At the r²SCAN level, La2NiCdO6 in R-3, rhombohedral (50% unlike-species pairs, R-3 ordering) shows a relative energy vs. the R-3 ordering with 57% heteroatomic pairs of 72.50 meV per atom.